Crystal & Symmetry & Theory & Result \\
\hline
CsCoRuCl6 & C2 & r2SCAN+U+rVV10 & volume of the conventional unit cell 522.5 Å³; number of atoms in the cell 18 \\
K2ZnCoF6 & Fm-3m & r2SCAN+U & volume of the conventional unit cell 534.0 Å³; number of formula units Z 4 \\
PdGa$_5$ & I4/mcm, No. 140 & GGA-PBE & volume of the conventional unit cell (24 atoms) 429.1 Å³; volume per atom 17.88 Å³ \\
Ga3In2P4Sb & Imm2 & r²SCAN & volume of the conventional unit cell 479.4 Å³; number of formula units Z 2 \\
KCa$_2$La$_2$BiFe$_2$TiO$_{12}$ & P-1, No. 2 & r²SCAN & volume of the conventional unit cell (Z = 2) 572.5 Å³; volume per atom 13.63 Å³ \\
HfSSe & P-3m1, No. 164 & PBE+D3(BJ) & volume of the conventional unit cell 137.0 Å³; number of formula units Z 2 \\
AgZn$_2$GaTe$_4$ & I-42m, No. 121 & SevenNet-0 (machine-learned potential) & volume of the conventional unit cell (16 atoms) 489.5 Å³ \\
Ni3O4 & Fd-3m & GGA-PBEsol & volume of the conventional unit cell 513.7 Å³; number of atoms in the cell 56 \\